Computed values

formula	symmetry	functional	result
α-titanium	-	vdW-DF3-opt2	unit cell volume 33.84 Å³; number of atoms in the cell 2
β-HgS	F-43m	vdW-DF-cx+U	unit cell volume (8 atoms) 207.0 Å³
cubic nickel monoaluminide (NiAl)	P2<sub>1</sub>3, No. 198	PBEsol	unit cell volume 95.85 Å³; number of formula units Z 4
tetragonal NbAl	P4/nmm, No. 129	r²SCAN	unit cell volume (4 atoms) 69.18 Å³
iron(II) molybdate	Cc	r²SCAN+U	unit cell volume 278.2 Å³; number of formula units Z 4
cubic Zr<sub>3</sub>GeO<sub>8</sub>	P-43m, No. 215	r²SCAN	unit cell volume 130.0 Å³; number of atoms in the cell 12
monoclinic PdPtSi	C2/m, No. 12	PBEsol	unit cell volume 182.2 Å³; number of atoms in the cell 12
monoclinic In<sub>3</sub>BiTe<sub>2</sub>	C2/m, No. 12	PBEsol	unit cell volume (12 atoms) 352.4 Å³; volume per atom 29.37 Å³
LaTaN2O	Ima2	PBEsol	unit cell volume (20 atoms) 260.4 Å³; volume per atom 13.02 Å³
tetragonal CdAg<sub>2</sub>ZrS<sub>4</sub>	I-4, No. 82	PBEsol	unit cell volume (Z = 2) 378.8 Å³
hexagonal LaRhGa	P-62m, No. 189	BEEF-vdW	unit cell volume 193.9 Å³; number of formula units Z 3; volume per atom 21.54 Å³
tetragonal Ba<sub>2</sub>MgF<sub>6</sub>	I4/m, No. 87	r²SCAN0	unit cell volume (Z = 2) 268.6 Å³; volume per atom 14.92 Å³
orthorhombic TiPb<sub>2</sub>TaO<sub>6</sub>	Pmm2, No. 25	PET-OMat-S (machine-learned potential)	unit cell volume (10 atoms) 132.1 Å³
Cr5Ta	P6/mmm	PBEsol	unit cell volume 77.19 Å³; number of formula units Z 1; volume per atom 12.86 Å³
rhombohedral Co<sub>2</sub>NiAl<sub>4</sub>	R-3m, No. 166	MACE-MPA-0 (machine-learned potential)	unit cell volume (hexagonal axes) 271.1 Å³; number of formula units Z 3
tetragonal Sb<sub>2</sub>AlAs<sub>3</sub>	I-4m2, No. 119	PBEsol	unit cell volume 335.6 Å³; number of formula units Z 2
orthorhombic NiAl<sub>5</sub>O<sub>6</sub>(OH)<sub>6</sub>	Pmn2<sub>1</sub>, No. 31	r²SCAN+U	unit cell volume 356.2 Å³; number of atoms in the cell 48; volume per atom 7.420 Å³
monoclinic Rb<sub>2</sub>NaTlF<sub>6</sub>	C2/m, No. 12	r²SCAN	unit cell volume (20 atoms) 340.0 Å³
triclinic Sn<sub>2</sub>TeS<sub>3</sub>Cl<sub>2</sub>	P1, No. 1	r²SCAN+rVV10	unit cell volume 936.6 Å³; number of formula units Z 4
chalcopyrite copper gallium diselenide	-	PBEsol	unit cell volume (16 atoms) 344.4 Å³; volume per atom 21.53 Å³
rhombohedral Co<sub>3</sub>PtSi<sub>4</sub>	R3, No. 146	PBE	unit cell volume (hexagonal axes, Z = 3) 283.5 Å³
orthorhombic SnSi<sub>3</sub>	Fmm2, No. 42	PET-MAD-S 1.6 (machine-learned potential)	unit cell volume 396.3 Å³; number of formula units Z 4; volume per atom 24.77 Å³
monoclinic Ge<sub>5</sub>C<sub>7</sub>	Cm, No. 8	r²SCAN	unit cell volume (24 atoms) 295.3 Å³
YCu3Al2	P6/mmm	PBEsol	unit cell volume 92.82 Å³; number of atoms in the cell 6
tetragonal NbNi<sub>4</sub>Al<sub>5</sub>	P4/mmm, No. 123	LDA	unit cell volume 123.4 Å³; number of atoms in the cell 10
AlB2-type zirconium diboride	-	PET-MAD-S 1.6 (machine-learned potential)	unit cell volume (Z = 1) 30.79 Å³
trigonal ScCuS<sub>2</sub>	P3m1, No. 156	LDA	unit cell volume (Z = 1) 67.96 Å³
trigonal Ga<sub>2</sub>Sc<sub>4</sub>N<sub>3</sub>P<sub>3</sub>	P3m1, No. 156	HSEsol	unit cell volume (12 atoms) 210.4 Å³
trigonal SrGaSiH	P3m1, No. 156	PET-MAD-S 1.6+D3(BJ) (machine-learned potential)	unit cell volume (Z = 1) 73.10 Å³
monoclinic In<sub>3</sub>GaAl<sub>2</sub>As<sub>2</sub>Sb<sub>4</sub>	C2, No. 5	MACE-MPA-0 (machine-learned potential)	unit cell volume (Z = 2) 588.4 Å³
trigonal Cs<sub>2</sub>SiH<sub>6</sub>	P-3m1, No. 164	r²SCAN	unit cell volume (9 atoms) 144.5 Å³
orthorhombic TiVCo<sub>2</sub>Si<sub>2</sub>	Pmc2<sub>1</sub>, No. 26	PET-OMat-S (machine-learned potential)	unit cell volume 150.3 Å³; number of formula units Z 2